Computed values

- Bi2MnGeS6 (space group R3): DFT (r2SCAN) magnetic moment per formula unit 0.00 μB
- RuTiV2O8 (space group Cm): DFT (PBE) magnetic moment per formula unit 0.28 μB
- LiMnBi (space group P4/nmm): WC (remark: not the ground state) net moment 4.31 μB/formula unit
- SrCdSn (space group P63mc): r2SCAN+rVV10 magnetic moment 0.00 μB/formula unit